Calculated properties

WMo3CrC5 (Amm2) by r2SCAN => volume of the conventional unit cell 200.1 Å³, number of formula units Z 2, volume per atom 10.00 Å³
Mn-Fe-Sn compound MnFeSn4 (I4/mcm, tetragonal) by r2SCAN => volume of the conventional unit cell (24 atoms) 493.9 Å³
Ba-Pt-Zn compound BaPt4Zn (F-43m, cubic) by r2SCAN => volume of the conventional unit cell 459.4 Å³, number of formula units Z 4
Au2S (gold sulfide) (P4/nmm, tetragonal) by r2SCAN+rVV10 => volume of the conventional unit cell 134.9 Å³, number of formula units Z 2
Ba3Bi2 (P-3m1) by HSE12s => volume of the conventional unit cell 234.1 Å³, number of formula units Z 1
rock salt GeS by AM05 => volume of the conventional unit cell (Z = 4) 155.8 Å³
Co2Pd2Te (cobalt palladium telluride) (Fdd2, orthorhombic) by PBEsol => volume of the conventional unit cell (Z = 8) 574.8 Å³, volume per atom 14.37 Å³
CaAs2O6 (P-31m) by r2SCAN => volume of the conventional unit cell 103.6 Å³, number of formula units Z 1
ZrVO4 (Pc) by r2SCAN+rVV10 => volume of the conventional unit cell 127.7 Å³, number of formula units Z 2
Ag7PbP3S12 (P21/c) by HSE06+D3 => volume of the conventional unit cell (92 atoms) 1901 Å³
Sr-Mg-Ag-In compound SrMgAg2In2 (P-3m1, trigonal) by LDA => volume of the conventional unit cell 138.8 Å³, number of formula units Z 1
stannite SnCdCu2S4 (I-42m, tetragonal) by LDA => volume of the conventional unit cell (16 atoms) 320.9 Å³
Y2NiPdAs2 (Pmc21) by PET-OMAD-S (machine-learned potential) => volume of the conventional unit cell (Z = 2) 224.4 Å³
chalcopyrite BeSiAs2 (I-42d) by rev-vdW-DF2 => volume of the conventional unit cell 305.0 Å³, number of formula units Z 4
BaSrCd4N4 (C2/m) by PET-OMAD-S (machine-learned potential) => volume of the conventional unit cell 337.3 Å³, number of formula units Z 2
KRhTe2 (potassium rhodium telluride) (R3m, rhombohedral) by r2SCAN => volume of the conventional unit cell (hexagonal axes) 339.2 Å³, number of formula units Z 3
Y-Rh-Ga compound Y2RhGa8 (P4/mmm, tetragonal) by r2SCAN => volume of the conventional unit cell 202.1 Å³, number of atoms in the cell 11
CuSbAs2 (I-42d, tetragonal) by r2SCAN+rVV10 => volume of the conventional unit cell 381.8 Å³, number of formula units Z 4
BaC2O5 (Pna2_1, orthorhombic) by HSE06 => volume of the conventional unit cell (Z = 4) 471.7 Å³
Y3InO6 (R-3) by r2SCAN => volume of the conventional unit cell (hexagonal axes, 60 atoms) 868.2 Å³
ordered Sn0.25Si0.25Ge0.5 (Pmm2, orthorhombic) by LDA => volume of the conventional unit cell (4 atoms) 96.78 Å³
Rb2AgCuTe2 (P-6m2) by r2SCAN => volume of the conventional unit cell 198.0 Å³, number of formula units Z 1
Ca-Sc-Tl compound CaScTl6 (P4/mmm, tetragonal) by PBEsol => volume of the conventional unit cell 204.3 Å³, number of atoms in the cell 8
Sn3Si (tin silicide) (I-42d, tetragonal) by HSE06 => volume of the conventional unit cell 390.7 Å³, number of formula units Z 4, volume per atom 24.42 Å³
9R-BaGeO3 (R-3m) by r2SCAN => volume of the conventional unit cell (hexagonal axes) 590.4 Å³, number of formula units Z 9
Y3InN (yttrium indium nitride) (Pm-3m, cubic) by r2SCAN => volume of the conventional unit cell (Z = 1) 111.3 Å³
YTi4N6 (yttrium titanium nitride) (C2, monoclinic) by r2SCAN => volume of the conventional unit cell (Z = 2) 246.8 Å³
Cs2SnI6 (cesium tin iodide) (Fm-3m, cubic) by r2SCAN => volume of the conventional unit cell 1658 Å³, number of formula units Z 4
HgCu2C4N4 (Pmmm, orthorhombic) by r2SCAN+rVV10 => volume of the conventional unit cell 116.9 Å³, number of formula units Z 1
Hf2GeSi3 (C2) by PBEsol => volume of the conventional unit cell 194.3 Å³, number of formula units Z 2
ordered In0.8Ga0.2P0.8As0.2 (Imm2, orthorhombic) by PBEsol => volume of the conventional unit cell (20 atoms) 495.8 Å³
MgAl3O (magnesium aluminum oxide) (Pm-3m, cubic) by PBEsol => volume of the conventional unit cell 79.60 Å³, number of atoms in the cell 5